{"formula": "N₃PSi", "sg": "Cc, No. 9", "xc": "r2SCAN", "remark": "signs depend on the cell's orientation", "piezoelectric stress constant (e11) [C/m²]": 0.01, "piezoelectric stress constant (e12) [C/m²]": -0.04, "piezoelectric stress constant (e13) [C/m²]": 0.01, "piezoelectric stress constant (e15) [C/m²]": 0.09, "piezoelectric stress constant (e24) [C/m²]": -0.34, "piezoelectric stress constant (e26) [C/m²]": 0.00}
{"formula": "Au₂CuPS₄", "sg": "P1, No. 1", "xc": "r2SCAN", "remark": "signs depend on the cell's orientation", "piezoelectric stress constant (e31) [C/m²]": 0.11, "piezoelectric stress constant (e32) [C/m²]": 0.20, "piezoelectric stress constant (e33) [C/m²]": 0.10, "piezoelectric stress constant (e34) [C/m²]": 0.22, "piezoelectric stress constant (e35) [C/m²]": 0.04, "piezoelectric stress constant (e36) [C/m²]": -0.10}
{"formula": "ordered Mg₀.₂₅Zn₀.₇₅O", "sg": "Cm, No. 8", "xc": "r2SCAN", "remark": "signs depend on the cell's orientation", "piezoelectric stress constant (e31) [C/m²]": -0.78, "piezoelectric stress constant (e32) [C/m²]": 0.30, "piezoelectric stress constant (e33) [C/m²]": 0.44, "piezoelectric stress constant (e35) [C/m²]": -0.17}
{"formula": "orthorhombic MgSiN2", "sg": "Pna21", "xc": "r2SCAN", "remark": "signs depend on the cell's orientation", "piezoelectric stress constant (e15) [C/m²]": -0.44, "piezoelectric stress constant (e24) [C/m²]": -0.30, "piezoelectric stress constant (e31) [C/m²]": -0.57, "piezoelectric stress constant (e32) [C/m²]": -0.79, "piezoelectric stress constant (e33) [C/m²]": 1.43}
{"formula": "RhSbTh", "sg": "F4̄3m, No. 216", "xc": "r2SCAN+rVV10 and r2SCAN", "remark": "signs depend on the cell's orientation", "piezoelectric stress constant (e14) [C/m²]": 0.26}
{"formula": "ZnBe2S3", "sg": "Fdd2", "xc": "r2SCAN", "remark": "signs depend on the cell's orientation", "piezoelectric stress constant (e15) [C/m²]": 0.10, "piezoelectric stress constant (e24) [C/m²]": -0.07, "piezoelectric stress constant (e31) [C/m²]": 0.09, "piezoelectric stress constant (e32) [C/m²]": -0.09, "piezoelectric stress constant (e33) [C/m²]": 0.01}
{"formula": "CaO₁₁Si₄V", "sg": "Pna2₁, No. 33", "xc": "r2SCAN+U and HSE06", "remark": "signs depend on the cell's orientation", "piezoelectric stress constant (e15) [C/m²]": 0.03, "piezoelectric stress constant (e24) [C/m²]": 0.05, "piezoelectric stress constant (e31) [C/m²]": 0.05, "piezoelectric stress constant (e32) [C/m²]": 0.02, "piezoelectric stress constant (e33) [C/m²]": 0.25}
{"formula": "CaCrLaO₆Ta", "sg": "Pc, No. 7", "xc": "r2SCAN+U and HSE06", "remark": "signs depend on the cell's orientation", "piezoelectric stress constant (e31) [C/m²]": -0.06, "piezoelectric stress constant (e32) [C/m²]": 0.05, "piezoelectric stress constant (e33) [C/m²]": -0.27, "piezoelectric stress constant (e35) [C/m²]": -0.06}
{"formula": "Se", "sg": "C222₁, No. 20", "xc": "r2SCAN+rVV10 and r2SCAN", "remark": "signs depend on the cell's orientation", "piezoelectric stress constant (e14) [C/m²]": -0.23, "piezoelectric stress constant (e25) [C/m²]": -0.21, "piezoelectric stress constant (e36) [C/m²]": -0.17}
{"formula": "Mg3Al14O24", "sg": "Cm", "xc": "r2SCAN", "remark": "signs depend on the cell's orientation", "piezoelectric stress constant (e31) [C/m²]": 0.12, "piezoelectric stress constant (e32) [C/m²]": -0.10, "piezoelectric stress constant (e33) [C/m²]": 0.20, "piezoelectric stress constant (e35) [C/m²]": 0.05}
{"formula": "Mg3Si2O5(OH)4", "sg": "P31m", "xc": "r2SCAN+rVV10 and r2SCAN", "remark": "signs depend on the cell's orientation", "piezoelectric stress constant (e11) [C/m²]": 0.17, "piezoelectric stress constant (e15) [C/m²]": 0.04, "piezoelectric stress constant (e31) [C/m²]": 0.22, "piezoelectric stress constant (e33) [C/m²]": 0.53}